We ran r²SCAN on orthorhombic Mg₃Pd₃Au₂ (Pmmm) and found that its volume of the unit cell (8 atoms) is 129.1 Å³.
When tetragonal MgLu₂O₄ (I4/mmm) is calculated with SevenNet-0 (machine-learned potential), the cell volume (14 atoms) is 163.4 Å³.
We ran r²SCAN on luzonite Ga₃AlAs₄ (P-43m) and found that its unit-cell volume is 183.3 Å³ and its number of formula units Z is 1.
When EuSnCl4 (P4/mmm) is calculated with r2SCAN+rVV10, the unit cell volume (6 atoms) is 162.4 Å³.